First-principles data

Formula; Space group; Functional; Bader partial charge averaged over Sr sites [e]; Bader partial charge averaged over Pd sites [e]; Bader partial charge averaged over Bi sites [e]
orthorhombic intermetallic Sr2Pd3Bi3; Immm, No. 71; r²SCAN+rVV10; 1.43; -0.63; -0.33